DFT results

| crystal | symmetry | system | method | remark | result |
|---|---|---|---|---|---|
| AlZn2Pt2NiZr3 | Amm2, orthorhombic | - | DFT (r2SCAN) | - | energy above hull 4 meV/atom; cohesive energy 5.23 eV/atom; states at Fermi level 0.58 per eV per atom; unenhanced Sommerfeld coefficient 12.24 mJ/(mol K²); density 9.63 g/cm³; formation energy with spin-orbit coupling -0.832 eV/atom |
| AlZn2PtY | Imm2, orthorhombic | - | DFT (r2SCAN) | - | energy above hull 83 meV/atom; cohesive energy 3.99 eV/atom; states at Fermi level 0.48 per eV per atom; unenhanced Sommerfeld coefficient 5.65 mJ/(mol K²); density 8.08 g/cm³; formation energy with spin-orbit coupling -0.718 eV/atom |
| AlCo2La2C | Immm, orthorhombic | - | DFT (r2SCAN) | - | vibrational entropy (50 K) 24.0 J/(mol K); vibrational entropy (100 K) 69.6 J/(mol K); vibrational entropy (200 K) 141.6 J/(mol K); vibrational entropy (298 K) 192.0 J/(mol K); vibrational entropy (600 K) 289.2 J/(mol K); vibrational entropy (1000 K) 363.6 J/(mol K) |
| WNb | Cmmm, orthorhombic | - | DFT (PBEsol) | - | lowest optical phonon at the zone centre (negative if imaginary) 169.9 cm⁻¹; mean linear thermal expansion coefficient at 300 K 5.406 10⁻⁶/K; mean Grüneisen parameter at 300 K 1.704; heat capacity at constant pressure at 300 K 48.10 J/(mol K); entropy at 298.15 K 63.02 J/(mol K) |
| TiInS2 | R-3m, rhombohedral | - | DFT (r2SCAN) | - | energy above hull 19 meV/atom; cohesive energy 4.43 eV/atom; states at Fermi level 0.53 per eV per atom; unenhanced Sommerfeld coefficient 4.96 mJ/(mol K²); density 4.41 g/cm³ |
| TiZnH6 | R-3m, rhombohedral | - | PBEsol+DMFT | - | electronic heat capacity coefficient γ 7.016 mJ/(mol K²) |
| MgB2O4 | C2/c | - | r²SCAN+rVV10, harmonic | - | ratio of the lowest phonon gap's upper edge to its lower (1 if there is no gap) by r2SCAN 1; zero-point energy by r2SCAN 116.8 meV per atom; vibrational entropy at 298 K by r2SCAN 62.3 J/(mol K) |
| Ag3Sn co-doped with Cu (4 of 18 Ag sites) and In (1 of 6 Sn sites) | - | - | DFT (r2SCAN) | - | volume change on forming from the elements -5.84 %; heat of formation 0.0194 eV/atom; energy above competing phases 0.047 eV/atom |
| Ga2PdO5 | C2/m, monoclinic | - | PET-MAD, harmonic, on a structure that the potential relaxed and DFT didn't | - | ratio of the lowest phonon gap's upper edge to its lower (1 if there is no gap) by a learned potential 1.01; zero-point energy by a learned potential 72.3 meV per atom; vibrational entropy at 298 K by a learned potential 138.4 J/(mol K) |
| Ni5SrB2 | Immm, orthorhombic | - | DFT (r2SCAN) | - | energy above hull 79 meV/atom; cohesive energy 4.89 eV/atom; states at Fermi level 0.37 per eV per atom; unenhanced Sommerfeld coefficient 6.96 mJ/(mol K²); density 7.13 g/cm³ |
| ZnIrCa2C | P4/mmm, tetragonal | - | DFT (r2SCAN) | - | energy above hull 89 meV/atom; cohesive energy 4.41 eV/atom; states at Fermi level 0.41 per eV per atom; unenhanced Sommerfeld coefficient 4.85 mJ/(mol K²); density 5.85 g/cm³; formation energy with spin-orbit coupling -0.331 eV/atom |
| CoZrMg | Cmcm, orthorhombic | at 3 GPa | PBEsol+DMFT | - | electronic heat capacity coefficient γ 5.142 mJ/(mol K²) |
| Tb5Si3C | P63/mcm | - | DFT (r2SCAN) | - | energy above hull 51 meV/atom; states at Fermi level 0.76 per eV per atom; unenhanced Sommerfeld coefficient 16.02 mJ/(mol K²); density 7.32 g/cm³ |
| In8PtCe2 | P4/mmm, tetragonal | - | DFT (r2SCAN) | - | energy above hull 0.0 meV/atom; cohesive energy 3.57 eV/atom; states at Fermi level 0.45 per eV per atom; unenhanced Sommerfeld coefficient 11.6 mJ/(mol K²); density 8.50 g/cm³; formation energy with spin-orbit coupling -0.585 eV/atom |
| 1T-ZrSe2 | P-3m1 | - | r²SCAN+rVV10 | - | isochoric heat capacity (50 K) 24.6 J/(mol K); isochoric heat capacity (100 K) 51.3 J/(mol K); isochoric heat capacity (200 K) 67.2 J/(mol K); isochoric heat capacity (298 K) 71.4 J/(mol K); isochoric heat capacity (600 K) 73.8 J/(mol K); isochoric heat capacity (1000 K) 74.4 J/(mol K) |
| AlAg | Pmmn, orthorhombic | - | DFT (r2SCAN) | - | energy above hull 0.0 meV/atom; cohesive energy 3.27 eV/atom; states at Fermi level 0.21 per eV per atom; unenhanced Sommerfeld coefficient 0.98 mJ/(mol K²); density 6.85 g/cm³ |
| glassy W-Zn (24 at.% Zn, balance W) | - | - | DFT (r2SCAN) | a learned potential made the glass; some cells are partly ordered | vibrational entropy at 300 K 4.45 k_B per atom; zero-point energy 26.9 meV/atom |
| InPd4Y | F-43m, cubic | - | DFT (r2SCAN) | - | energy above hull 96 meV/atom; cohesive energy 4.51 eV/atom; states at Fermi level 0.48 per eV per atom; unenhanced Sommerfeld coefficient 6.78 mJ/(mol K²); density 9.71 g/cm³ |
| Y10Ge3Bi3 | P-62m, hexagonal | - | DFT (r2SCAN) | - | energy above hull 51 meV/atom; cohesive energy 4.59 eV/atom; states at Fermi level 0.66 per eV per atom; unenhanced Sommerfeld coefficient 24.8 mJ/(mol K²); density 6.63 g/cm³; formation energy with spin-orbit coupling -0.848 eV/atom |
| RhNiFe2 | Cmmm, orthorhombic | - | DFT (r2SCAN) | - | energy above hull 89 meV/atom; cohesive energy 4.95 eV/atom; states at Fermi level 0.75 per eV per atom; unenhanced Sommerfeld coefficient 7.08 mJ/(mol K²); density 9.06 g/cm³ |
| FeW4Ta5 | P4/mmm, tetragonal | - | DFT (r2SCAN) | - | energy above hull 23 meV/atom; cohesive energy 7.71 eV/atom; states at Fermi level 0.58 per eV per atom; unenhanced Sommerfeld coefficient 13.6 mJ/(mol K²); density 17.22 g/cm³; formation energy with spin-orbit coupling -0.082 eV/atom |
| IrRu2La5 | I4/mcm, tetragonal | - | DFT (r2SCAN) | - | energy above hull 67 meV/atom; cohesive energy 5.30 eV/atom; states at Fermi level 0.83 per eV per atom; unenhanced Sommerfeld coefficient 15.76 mJ/(mol K²); density 8.70 g/cm³; formation energy with spin-orbit coupling -0.371 eV/atom |
| ZnRh2W | P4/mmm, tetragonal | - | r²SCAN, harmonic, at constant volume | - | harmonic heat capacity at 298 K by r2SCAN 94.0 J/(mol K) |
| IrCoLa2N | P4/mmm, tetragonal | - | DFT (r2SCAN) | - | energy above hull 177 meV/atom; cohesive energy 5.66 eV/atom; states at Fermi level 0.36 per eV per atom; unenhanced Sommerfeld coefficient 4.20 mJ/(mol K²); density 9.30 g/cm³; formation energy with spin-orbit coupling -0.742 eV/atom |